SnZnCu2O4 (No. 164) / PBEsol / cell volume (8 atoms): 104.5 Å³
In3Pu (No. 221) / LDA / cell volume: 91.82 Å³ / number of formula units Z: 1
K2MoOCl5 (potassium oxopentachloromolybdate(V)) (No. 107) / r2SCAN+U+rVV10 / cell volume: 444.8 Å³ / number of atoms in the cell: 18
β-tin silicon / GFN1-xTB (tight binding) / cell volume: 67.30 Å³ / number of atoms in the cell: 4